Computed values

Compound & Symmetry & Method & Remark & Result \\
\hline
In$_{7}$P$_{3}$As$_{3}$Sb & Imm2 & DFT-r2SCAN & - & unit cell volume (28 atoms) 788.5 Å³; volume per atom 28.16 Å³ \\
Ba2InPbP & P21/m & PET-MAD-S 1.6 (machine-learned potential) & - & cell volume 377.8 Å³; number of formula units Z 2 \\
RbSi$_{3}$As$_{3}$ & Pbam & r2SCAN+rVV10 & - & unit-cell volume (Z = 4) 728.3 Å³; volume per atom 26.01 Å³ \\
Ag4SO4 & I-42m & DFT-r2SCAN & - & unit-cell volume (Z = 2) 277.7 Å³ \\
CsMnBr3 & P63/mmc & r2SCAN+rVV10 & not the ground state & cell volume V 318.2 Å³; number of formula units Z 2 \\
In$_{3}$BP$_{3}$As & R3m & DFT (LDA) & - & unit cell volume (hexagonal axes, Z = 3) 531.1 Å³; volume per atom 22.13 Å³ \\
PrRu2Si2 & I4/mmm & DFT-r2SCAN & - & cell volume 175.1 Å³; number of formula units Z 2 \\
monoclinic WP$_{2}$ & - & PET-OMat-S (machine-learned potential) & - & volume of the conventional unit cell 179.0 Å³; number of formula units Z 4; volume per atom 14.92 Å³ \\
Nb$_{4}$B$_{7}$C & P$\bar{6}$m2 & MS-B86bl & - & cell volume (Z = 1) 116.1 Å³ \\
Cd4Hg2Se2TeS3 & C2 & DFT-HSE06 & - & unit cell volume (Z = 2) 678.8 Å³ \\
TiIrCuAl$_{5}$ & P3m1 & DFT-r2SCAN & - & cell volume V 122.7 Å³; number of formula units Z 1 \\
Cs$_{2}$CuBrCl$_{6}$ & I4/mmm & DFT-HSE06 & - & volume of the unit cell 650.1 Å³; number of formula units Z 2 \\